Simulation summary

chalcopyrite GeMgSb<sub>2</sub> by r2SCAN+rVV10 -> energy of formation -0.11 eV per atom
monoclinic barium tin sulfide (BaSnS<sub>3</sub>) in C2/m by rev-vdW-DF2 -> energy of formation -1.20 eV per atom
In<sub>2</sub>SSb<sub>2</sub>Te<sub>5</sub>, ultrathin sheet by LDA (remark: doubtful: it includes the strain energy of another functional's geometry) -> energy of formation -0.17 eV per atom
rhombohedral Mg<sub>2</sub>S<sub>3</sub>Te<sub>2</sub>Zn<sub>3</sub> in R3m by PET-OMAD-S (machine-learned potential) -> energy of formation -0.84 eV per atom
monoclinic cobalt titanium sulfide (CoTi<sub>2</sub>S<sub>4</sub>) in C2/m by r2SCAN -> energy of formation -1.34 eV per atom
hexagonal cesium lead carbonate fluoride (CsPb(CO<sub>3</sub>)F) in P-6m2 by r2SCAN -> energy of formation -1.93 eV per atom
hexagonal CSeTiZr in P6<sub>3</sub>mc by r2SCAN -> energy of formation -1.28 eV per atom
monoclinic BrF<sub>3</sub>HSiY in Pm by r2SCAN -> energy of formation -2.65 eV per atom
orthorhombic Ge<sub>3</sub>SeTe<sub>2</sub> in Immm by r2SCAN -> energy of formation -0.03 eV per atom
rhombohedral SeTe<sub>3</sub>Y<sub>4</sub> in R-3m by r2SCAN+rVV10 -> energy of formation -1.67 eV per atom
NbSiC2 in P63mc by LDA (remark: doubtful: it includes the strain energy of another functional's geometry) -> energy of formation 0.15 eV per atom
monoclinic barium lanthanum oxide (BaLa<sub>2</sub>O<sub>4</sub>) in C2/c by r2SCAN -> energy of formation -3.36 eV per atom
Y4AlSb5 in I4/m by BEEF-vdW (remark: doubtful: it includes the strain energy of another functional's geometry) -> energy of formation -0.78 eV per atom
rhombohedral lanthanum gold oxide (LaAuO<sub>2</sub>) in R-3m by r2SCAN -> energy of formation -2.37 eV per atom
tetragonal Be<sub>4</sub>P<sub>2</sub>S in P4<sub>2</sub>/nmc by r2SCAN+rVV10 -> energy of formation -0.58 eV per atom
monoclinic lead indium neptunium bromide (PbIn<sub>2</sub>NpBr<sub>8</sub>) in P2/m by r2SCAN+rVV10 -> energy of formation -1.14 eV per atom
trigonal Ca<sub>2</sub>F<sub>2</sub>S in P-3m1 by r2SCAN -> energy of formation -3.50 eV per atom
PbYAgS2Se in Cmcm by PBEsol -> energy of formation -1.03 eV per atom
PdVS2 in R-3m by r2SCAN -> energy of formation -0.79 eV per atom
tetragonal Ni<sub>5</sub>SbSe<sub>2</sub> in I4/mmm by r2SCAN+rVV10 -> energy of formation -0.26 eV per atom
monoclinic Ac<sub>4</sub>Br<sub>5</sub>Sb in C2/m by r2SCAN+rVV10 -> energy of formation -1.77 eV per atom
tetragonal intermetallic CaRh<sub>2</sub>Al in P4/mmm by r2SCAN -> energy of formation -0.68 eV per atom
monoclinic AlAsInP in Cc by PET-OMat-S (machine-learned potential) -> energy of formation -0.39 eV per atom
orthorhombic intermetallic MnAu<sub>6</sub>Zn in Cmce by r2SCAN -> energy of formation -0.18 eV per atom
monoclinic intermetallic Au<sub>3</sub>GaSn in P2<sub>1</sub>/m by GAM (remark: doubtful: it includes the strain energy of another functional's geometry) -> energy of formation -0.01 eV per atom
orthorhombic Ba<sub>4</sub>Mg<sub>2</sub>MnMo<sub>2</sub>O<sub>18</sub>Sr<sub>2</sub>Ti in Immm by r2SCAN+U -> energy of formation -2.88 eV per atom
orthorhombic C<sub>3</sub>Nb<sub>6</sub>Sb<sub>2</sub>Zn in Cmcm by r2SCAN -> energy of formation -0.50 eV per atom
tetragonal Ca<sub>2</sub>CuF<sub>2</sub>O<sub>2</sub> in I4/mmm by SevenNet-l3i5 (machine-learned potential) -> energy of formation -2.60 eV per atom
Ga2Al5P5S3 in Cmc21 by r2SCANh -> energy of formation -0.84 eV per atom
Bi3SbSeTe5 in R3m by LDA (remark: doubtful: it includes the strain energy of another functional's geometry) -> energy of formation -0.21 eV per atom
orthorhombic niobium cobalt boride (NbCo<sub>2</sub>B<sub>2</sub>) in Cmc2<sub>1</sub> by r2SCAN -> energy of formation -0.45 eV per atom
CoNi in R-3m by r2SCAN -> energy of formation 0.02 eV per atom